1. CuPt4Ti3 (Pmma, No. 51): DFT-r2SCAN electrons per atom (filled shells, Ti 3d) 2.8, band centre from the Fermi level (filled shells, Ti 3d) -2.45 eV, electrons per atom (filled shells, Pt 5d) 8.9, band centre from the Fermi level (filled shells, Pt 5d) -4.12 eV, electrons per atom (filled shells, Cu 3d) 9.7, band centre from the Fermi level (filled shells, Cu 3d) -2.98 eV
2. Cs2LiO4P (Cmc21, No. 36): DFT-r2SCAN electrons per atom (filled shells, Cs 5p) 5.9, band centre from the valence band top (filled shells, Cs 5p) -6.81 eV, electrons per atom (filled shells, P 3p) 1.1, band centre from the valence band top (filled shells, P 3p) -4.34 eV, electrons per atom (filled shells, O 2p) 5.2, band centre from the valence band top (filled shells, O 2p) -2.06 eV
3. Bi2GaIn4 (Cmmm, No. 65): r2SCAN+rVV10 electrons per atom (filled shells, Bi 6s) 1.8, band centre from the Fermi level (filled shells, Bi 6s) -10.58 eV, electrons per atom (filled shells, Bi 6p) 3.0, band centre from the Fermi level (filled shells, Bi 6p) -2.66 eV
4. CaNiNpO6 (C2/c, No. 15): r2SCAN+U electrons per atom (filled shells, O 2p) 4.7, band centre from the valence band top (filled shells, O 2p) -2.55 eV